Within r²SCAN, BaO6SiTe (P312) (calculated at 600 K) is found to have a phonon thermal conductivity of 4.2 W m⁻¹ K⁻¹, a k_L (no isotope scattering) of 4.2 W m⁻¹ K⁻¹, a lattice thermal conductivity including grain-boundary scattering (100 nm grains) of 3.4 W m⁻¹ K⁻¹, a phonon thermal diffusivity of 1.6 mm²/s, a C_V/V of 2.67 MJ/(m³ K) and a heat-capacity-weighted anharmonic phonon linewidth as a percentage of frequency of 2.3. Within r²SCAN, O6RuSbSr (P312) (calculated at 300 K) is found to have a phonon thermal conductivity of 8.0 W m⁻¹ K⁻¹, a k_L (no isotope scattering) of 8.1 W m⁻¹ K⁻¹, a lattice thermal conductivity including grain-boundary scattering (100 nm grains) of 5.5 W m⁻¹ K⁻¹, a phonon thermal diffusivity of 3.6 mm²/s, a C_V/V of 2.19 MJ/(m³ K) and a heat-capacity-weighted anharmonic phonon linewidth as a percentage of frequency of 1.2. silver gallium telluride (P-4m2) (calculated at 300 K) was studied in r²SCAN+rVV10, where its phonon thermal conductivity equals 2.2 W m⁻¹ K⁻¹, its k_L (no isotope scattering) equals 2.2 W m⁻¹ K⁻¹, its lattice thermal conductivity including grain-boundary scattering (100 nm grains) equals 1.6 W m⁻¹ K⁻¹, its phonon thermal diffusivity equals 1.7 mm²/s, its C_V/V equals 1.33 MJ/(m³ K) and its heat-capacity-weighted anharmonic phonon linewidth as a percentage of frequency equals 3.7. Experiment gives AgGaTe2 (chalcopyrite, I-42d) a thermal conductivity of 1 W/(m K) (300 K). Within r²SCAN+U+rVV10, scacchite (manganese(II) chloride) (calculated at 300 K) is found to have a lattice thermal conductivity κ_L in the a direction of 5.7 W m⁻¹ K⁻¹, a κ_L,b of 5.7 W m⁻¹ K⁻¹ and a lattice thermal conductivity κ_l in the c direction of 1.1 W m⁻¹ K⁻¹. Within r²SCAN, kyanite-type Al2GeO5 (calculated at 600 K) is found to have a lattice thermal conductivity κ_L in the a direction of 10 W m⁻¹ K⁻¹, a κ_L,b of 8.6 W m⁻¹ K⁻¹ and a lattice thermal conductivity κ_l in the c direction of 10 W m⁻¹ K⁻¹. Sr2YAlS5 (Cmc21) (at 300 K) was studied in r²SCAN, where its phonon thermal conductivity equals 2.4 W m⁻¹ K⁻¹, its k_L (no isotope scattering) equals 2.4 W m⁻¹ K⁻¹, its lattice thermal conductivity including grain-boundary scattering (100 nm grains) equals 1.8 W m⁻¹ K⁻¹, its phonon thermal diffusivity equals 1.5 mm²/s, its C_V/V equals 1.57 MJ/(m³ K) and its heat-capacity-weighted anharmonic phonon linewidth as a percentage of frequency equals 1.8. Within r²SCAN, Ca2Pd3O8 (R-3m) (at 300 K) is found to have a phonon thermal conductivity of 27 W m⁻¹ K⁻¹, a k_L (no isotope scattering) of 28 W m⁻¹ K⁻¹, a lattice thermal conductivity including grain-boundary scattering (100 nm grains) of 13 W m⁻¹ K⁻¹, a phonon thermal diffusivity of 11 mm²/s, a C_V/V of 2.40 MJ/(m³ K) and a heat-capacity-weighted anharmonic phonon linewidth as a percentage of frequency of 0.56. Within r²SCAN+rVV10, AsIn3Te3 (Cm) (calculated at 600 K) is found to have a lattice thermal conductivity κ_L in the a direction of 0.83 W m⁻¹ K⁻¹, a κ_L,b of 1.4 W m⁻¹ K⁻¹ and a lattice thermal conductivity κ_l in the c direction of 0.82 W m⁻¹ K⁻¹.